Calculated properties

dipotassium tetracyanoplatinate (K2Pt(CN)4) (Pccn, orthorhombic) | r²SCAN | vibrational entropy (50 K) 47 J/(mol K) | vibrational entropy (100 K) 113 J/(mol K) | vibrational entropy (200 K) 217 J/(mol K) | vibrational entropy (298 K) 294 J/(mol K) | vibrational entropy (600 K) 450 J/(mol K) | vibrational entropy (1000 K) 574 J/(mol K)
defect stannite zinc selenogallate (ZnGa2Se4) | r²SCAN | vibrational entropy (50 K) 30.8 J/(mol K) | vibrational entropy (100 K) 89.6 J/(mol K) | vibrational entropy (200 K) 184.1 J/(mol K) | vibrational entropy (298 K) 248.5 J/(mol K) | vibrational entropy (600 K) 366.8 J/(mol K) | vibrational entropy (1000 K) 455.0 J/(mol K)
RhSi (P21/c) | r²SCAN | vibrational entropy (50 K) 2.4 J/(mol K) | vibrational entropy (100 K) 11.6 J/(mol K) | vibrational entropy (200 K) 32.4 J/(mol K) | vibrational entropy (298 K) 48.8 J/(mol K) | vibrational entropy (600 K) 81.4 J/(mol K) | vibrational entropy (1000 K) 106.4 J/(mol K)
potarite (HgPd) | r²SCAN | vibrational entropy (50 K) 16.6 J/(mol K) | vibrational entropy (100 K) 41.2 J/(mol K) | vibrational entropy (200 K) 72.8 J/(mol K) | vibrational entropy (298 K) 92.0 J/(mol K) | vibrational entropy (600 K) 126.6 J/(mol K) | vibrational entropy (1000 K) 152.0 J/(mol K)